Computed values

Mn₂Hf₇ (C2/m, No. 12) was studied in r2SCAN, where its average distance from the Hf site to its first coordination shell equals 3.098 Å.